Simulation summary

Ca2PdAuAs2 (P-6m2)
functional: r2SCAN
wavelength of the dip in reflectivity: 700 nm
reflectance at the dip minimum: 33 %

La3Pt8Au (R3m)
functional: r2SCAN
wavelength of the dip in reflectivity: 600 nm
reflectance at the dip minimum: 50 %

Ni4Ga3Ge (R3, rhombohedral), neutral N_{i} center, calculated in a cell of 32 atoms
functional: HISS
mean density of states in a window of roughly ±0.4 eV centred on EF: 0.208 states/eV per atom

KAgPuS3 (Cmcm)
functional: r2SCAN+rVV10
first-neighbor distance r(Ag–S): 2.46 Å
first-neighbor distance r(Pu–S): 2.72 Å
first-neighbor distance r(K–S): 3.17 Å

VPtGe (P2_1/m, monoclinic)
functional: r2SCAN
principal EFG component Vzz at the V site: -0.53 ×10²¹ V/m²
asymmetry parameter of the electric field gradient at V: 0.52
magnitude of the V quadrupole coupling constant: 0.668 MHz
highest ν_NQR(V): 0.139 MHz
principal EFG component Vzz at the Ge site: -8.09 ×10²¹ V/m²
asymmetry parameter of the electric field gradient at Ge: 0.33

Rh3Zn2Sn (P-3m1, trigonal)
functional: r2SCAN
ħω_max: 30 meV

paraelectric SbSI
functional: r2SCAN+rVV10
energy above the convex hull: 0.0 meV atom⁻¹
cohesion energy: 2.82 eV per atom
density: 5.17 g/cc
formation energy per atom including spin-orbit coupling: -0.366 eV per atom
experiment: density = 5.33 g/cm³ (308 K, X-ray); SbSI (phase not stated): formation enthalpy = -25.4 kcal/mol (vapour pressure measurement)

TiN(001)/Mg2SiO4(100)
functional: r2SCAN+rVV10 with HSE06 band edges
electron Schottky barrier: 2.08 eV